{"formula": "WPb2", "sg": "P6422", "xc": "PBE", "cell volume V (Z = 3) [Å³]": 204.9, "volume per atom [Å³]": 22.77}
{"formula": "Ti2NbHfO8", "sg": "Pm", "xc": "PBE", "cell volume V (Z = 1) [Å³]": 138.7}
{"formula": "BiAuBa", "sg": "F-43m", "xc": "r2SCAN+rVV10", "cell volume V [Å³]": 395.4, "number of formula units Z": 4, "volume per atom [Å³]": 32.95}
{"formula": "Y3Co2N3", "sg": "I4/mmm", "xc": "r²SCAN", "cell volume V (Z = 2) [Å³]": 229.9}
{"formula": "CoMoNb2", "sg": "P4/mmm", "xc": "SevenNet-l3i5 (machine-learned potential)", "cell volume V [Å³]": 64.24, "number of formula units Z": 1}
{"formula": "VYO3", "sg": "Pnma", "xc": "PET-OMat-S (machine-learned potential)", "cell volume V (20 atoms) [Å³]": 233.3, "volume per atom [Å³]": 11.66}
{"formula": "CoPd4Fe3", "sg": "I4/mmm", "xc": "EAM (force field)", "cell volume V (Z = 2) [Å³]": 212.9, "volume per atom [Å³]": 13.31}
{"formula": "Ge3Si3N8", "sg": "P-6", "xc": "PET-OMAD-S (machine-learned potential)", "cell volume V [Å³]": 159.3, "number of formula units Z": 1, "volume per atom [Å³]": 11.38}